formula	space group	system	functional	remark	result
Ba2Co(SeO3)2Cl2	Pnnm	at 300 K	r2SCAN+U	-	frequency below which heat is carried in 100 nm grains (50%) 51 cm-1; frequency below which heat is carried in 100 nm grains (90%) 231 cm-1
K3V2MoO8	P-3m1	-	r2SCAN+U	-	electron mass (in the ab plane) 2.2 m_e; electron mass (along c) 24 m_e
orthorhombic Ti2HfN4	Pnma, No. 62	-	r²SCAN	-	formation energy -1.71 eV/atom
tetragonal GaFe6Si	P4/mmm, No. 123	(101) slab, outermost layer a half-occupied layer of Fe, subsurface 2 Fe and GaSi	r²SCAN	-	outer atoms move out from slab middle (Fe) -0.28 Å
Cd2ZnSe3	Imm2	-	r2SCAN+rVV10 with HSE06 band edges	-	p type limit above valence band -0.30 eV; n type limit below conduction band -0.64 eV
tetragonal La5Si2Bi	I4/mcm, No. 140	-	r²SCAN	-	electrons per atom (filled shells, Bi 6s) 1.6; band centre from the Fermi level (filled shells, Bi 6s) -10.97 eV; electrons per atom (filled shells, Bi 6p) 3.6; band centre from the Fermi level (filled shells, Bi 6p) -2.59 eV
a-(Hf0.64Si0.22Zr0.14)O2	-	-	r2SCAN+rVV10	a learned potential made the glass	Cahill-Pohl minimum thermal conductivity at 300 K 0.91 W/(m K); Cahill-Pohl minimum thermal conductivity at high temperature 1.0 W/(m K); longitudinal speed of sound 4.85 km/s; transverse speed of sound 2.49 km/s
VRh8	I4/mmm	-	r²SCAN	-	interband ε2 (0.5 eV) 247; interband ε2 (0.75 eV) 113; interband ε2 (1 eV) 76; interband ε2 (1.25 eV) 72; interband ε2 (1.5 eV) 71; interband ε2 (2 eV) 38